First-principles data

* hexagonal cadmium(II) sulfide, electrons: PBEsol on HSE06 bands multivalley density of states effective mass (300 K) 0.17 m0, effective DOS at 300 K 0.18 ×10¹⁹ per cm³, modeled Seebeck coefficient at a carrier concentration of 1 × 10¹⁸ cm⁻³ and 300 K -230 uV/K, PF_max (model, 300 K) 3.9 μW/(cm K²), clamped-ion dielectric permittivity ε(∞) 5.30, static relative permittivity 8.8
* CuAu-ordered GaInP<sub>2</sub>, electrons: PBEsol on HSE06 bands multivalley density of states effective mass (300 K) 0.12 m0, effective DOS at 300 K 0.10 ×10¹⁹ per cm³, modeled Seebeck coefficient at a carrier concentration of 1 × 10¹⁸ cm⁻³ and 300 K -180 uV/K, PF_max (model, 300 K) 13 μW/(cm K²), clamped-ion dielectric permittivity ε(∞) 9.20, static relative permittivity 11.8
* zinc-blende indium(III) phosphide in No. 216, electrons: PBEsol on HSE06 bands multivalley density of states effective mass (300 K) 0.088 m0, effective DOS at 300 K 0.066 ×10¹⁹ per cm³, modeled Seebeck coefficient at a carrier concentration of 1 × 10¹⁸ cm⁻³ and 300 K -150 uV/K, PF_max (model, 300 K) 15 μW/(cm K²), clamped-ion dielectric permittivity ε(∞) 9.40, static relative permittivity 12.3